formula, symmetry, functional, result
cubic ScN, -, r2SCAN meta-GGA, unit cell volume 91.00 Å³; number of formula units Z 4; volume per atom 11.38 Å³
Fe2O3, I212121, HSE06 hybrid DFT, unit cell volume (80 atoms) 871.2 Å³; volume per atom 10.89 Å³
GeSi2, P-3m1, WC, unit cell volume 125.8 Å³; number of formula units Z 2; volume per atom 20.96 Å³
InTa3Bi5, P6/mmm, DFT (PBEsol), unit cell volume (9 atoms) 251.4 Å³
V3PdCu, I4mm, PET-OMat-S (machine-learned potential), unit cell volume (Z = 2) 134.8 Å³; volume per atom 13.48 Å³
La4PAsSb2, P2/m, PET-OMat-S (machine-learned potential), unit cell volume 253.6 Å³; number of formula units Z 1
Lu4Cu2O7, P21/m, r2SCAN meta-GGA, unit cell volume (Z = 2) 373.1 Å³
In2AlGaN4, P3m1, GFN1-xTB (tight binding), unit cell volume 119.3 Å³; number of formula units Z 1
CaPdPtGe2, I-4m2, optB86b-vdW, unit cell volume 188.4 Å³; number of atoms in the cell 10
Cs2SnI3Cl3, Fmm2, PET-OMat-S (machine-learned potential), unit cell volume (Z = 4) 1539 Å³
Tl3Mn2PuSe6, C2/m, r²SCAN+rVV10, unit cell volume 613.2 Å³; number of formula units Z 2; volume per atom 25.55 Å³
LaNbO4, F-43m, r²SCAN+D3(BJ)-ATM, unit cell volume (24 atoms) 856.9 Å³
BaCuO2, P42/mmc, r²SCAN+U, unit cell volume 120.7 Å³; number of atoms in the cell 8
RuMnTe4, P2/m, rVV10, unit cell volume 155.8 Å³; number of atoms in the cell 6
Rh8H7, Fm-3m, DFT (PBEsol), unit cell volume (60 atoms) 498.6 Å³; volume per atom 8.310 Å³
CrNi2Rh, P4/mmm, PET-OMat-S (machine-learned potential), unit cell volume (4 atoms) 47.93 Å³